Computed values

According to HSE06+SOC, electrons in ZnGa4As4S in R3m has a largest ratio of power factor to scattering time at 300 K with a thermopower of at least 100 μV/K in magnitude of 1.1 ×10¹⁰ W/(m K² s) and a largest ratio of power factor to scattering time at 600 K with a thermopower of at least 100 μV/K in magnitude of 24 ×10¹⁰ W/(m K² s).
At the r2SCAN+rVV10 with HSE06 band edges level, F on Se's site in Zn2SnSe4 in I-4 (in the growth that favours it most) shows a formation energy (E_F = E_g/2) of 1.35 eV.
At the r²SCAN level, MgNiIn in P2₁/m, #11 shows an electric field gradient V_zz at Mg of 2.36 ×10²¹ V/m², an EFG asymmetry (Mg) of 0.63, an unsigned quadrupole coupling constant (QCC) of Mg of 11.4 MHz, a highest Mg NQR frequency of 3.20 MHz, an electric field gradient V_zz at Ni of 1.87 ×10²¹ V/m² and an EFG asymmetry (Ni) of 0.61.
According to r2SCAN+rVV10 shifted to the HSE06 gap, LiTl₃O₂ in C2/m, #12 has a RI (long-wavelength limit) of 2.98, a high-frequency dielectric constant of 8.86, a refractive index at 589 nm of 3.68, a long-wavelength birefringence of 0.409, a birefringence value (Δn) at λ = 589 nm of 1.071 and a direct optical absorption onset E_onset at 1 μm⁻¹ of 1.39 eV.
According to HSE06, MoO2(TeO3) in P21/c has a calculated band gap E_g of 3.91 eV.
According to HSE06, triplite (Mn₂(PO₄)F) has a largest magnitude of the magnetisation integrated over one Mn-centred atomic sphere of 4.26 Bohr magnetons.
At the r²SCAN level, Pd₈Ge in I4/mmm, #139 shows a calculated band gap E_g of 0.00 eV.
According to r2SCAN+rVV10, Fe₄Te₃Se in Cmm2, #35 has a net magnetization of 0.00 μ_B/atom.